DFT results

monoclinic Na2LaBiTeS3 [#6], +0.5% uniaxial strain parallel to [001] | evGW@r2SCAN | computed bandgap energy 3.12 eV
trigonal Mo3TiC2Ge2 [#156] | r2SCAN+SOC | computed bandgap energy 0.00 eV
monoclinic Sb3GaSe3STe2 [#8] | HSE06+D3(BJ) | computed bandgap energy 0.97 eV
double perovskite La2MgSnO6 | DFT-HSE06 | computed bandgap energy 5.81 eV
HfOSe [P213] | DFT-HSE06 | computed bandgap energy 3.40 eV
hexagonal PdIn6Sb2 [#189] | DFT-HSE06 | computed bandgap energy 0.00 eV
C6H10ClNO [C2/c] | DFT-HSE06 | computed bandgap energy 5.50 eV
monoclinic SnSi5N8 [#6], sheared by +6.75% between the [010] and [001] axes | DD-RSH-CAM (remark: doubtful: differences from other cells or methods may come from unequal k-meshes, smearings or other settings) | computed bandgap energy 5.44 eV
triclinic C3H8N10O4 [#2] | r2SCAN+rVV10 | computed bandgap energy 1.93 eV
CsAlTe2 [I-42d] | DFT-HSE06 | computed bandgap energy 2.99 eV
monoclinic Mo2HfSe6 [#12] | rev-vdW-DF2 | computed bandgap energy 0.00 eV
trigonal SrVAsO6 [#163] | DFT-HSE06 | computed bandgap energy 3.15 eV